Computed values

| Formula | Space group | Case | Method | Remark | Result |
|---|---|---|---|---|---|
| LaRu2PN | Cmcm | - | r²SCAN | - | maximum phonon energy 88 meV |
| AlB₂(10-11)/BaPbO₃(001) stack | - | - | r2SCAN+rVV10 with HSE06 band edges | this method failed a lab check: a barrier's change between two metals on one substrate | electron Schottky barrier -1.41 eV; hole Schottky barrier 1.93 eV |
| Ag₂AlCuSc₄ | R-3m | - | HSE03 | - | bulk elastic modulus 84 GPa |
| Fe₅₃Rh | R32 | - | r²SCAN | - | crystallographic density D_x 7.70 g/cc; energy above the convex hull of competing phases 149 meV atom⁻¹; energy of cohesion 4.54 eV per atom; electronic density of states at the Fermi level N(E_F) 0.70 per eV per atom |
| Co₂MgNb (110) surface | Fm-3m | thickness t = 8.4 Å | LDA | - | magnetization M 0.00 μB per atom |
| Rb₃S₆Sc₂U | C2/m | - | r2SCAN+rVV10 | - | saturation magnetization 0.11 T |
| O₆ReTi₂ | Pbcn | - | HSE06 | - | calculated E_gap 2.18 eV |
| wurtzite GaAs | P63mc | - | HSE06 with spin–orbit coupling | - | intrinsic a-axis conductivity normalised by the relaxation time τ at 600 K 1.8e-05 ×10¹⁸ per Ω m s; intrinsic a-axis conductivity normalised by the relaxation time τ at 900 K 0.0022 ×10¹⁸ per Ω m s; conductivity-to-relaxation-time ratio (undoped, c direction, 600 K) 1.2e-05 ×10¹⁸ per Ω m s; conductivity-to-relaxation-time ratio (undoped, c direction, 900 K) 0.0014 ×10¹⁸ per Ω m s |